Simulation summary

At the r2SCAN level, cubic AgCuSc4 in F-43m shows a DOS(E_F) of 1.03 per eV per atom.

At the r2SCAN level, tetragonal Ge3Mg5 in I4/mcm shows a DOS(E_F) of 0.33 per eV per atom.

According to r²SCAN+U, MnCr2VO8 in Cmmm has a DOS(E_F) of 0.18 per eV per atom.

According to r2SCAN, rhombohedral GaNiPdSr in R3m has a DOS(E_F) of 0.50 per eV per atom.

According to r2SCAN, Pd9Cu2Bi in P4/mmm has a DOS(E_F) of 0.85 per eV per atom.

At the r2SCAN level, LaIn2Ge in P4/mmm shows a DOS(E_F) of 0.43 per eV per atom.

At the r2SCAN level, DyCu4In in F-43m shows a DOS(E_F) of 0.044 per eV per atom.

According to r2SCAN, hexagonal AsLaNi in P-6m2 has a DOS(E_F) of 0.32 per eV per atom.

According to r²SCAN+rVV10, triclinic CrNb2Te6 in P-1 has a DOS(E_F) of 0.37 per eV per atom.

According to r2SCAN, Zn in R-3m has a DOS(E_F) of 0.19 per eV per atom.

At the r2SCAN level, monoclinic Al2Ge3Sr2 in C2/m shows a DOS(E_F) of 0.33 per eV per atom.

At the r2SCAN level, Sc2Pt2Sn in C2/c shows a DOS(E_F) of 0.49 per eV per atom.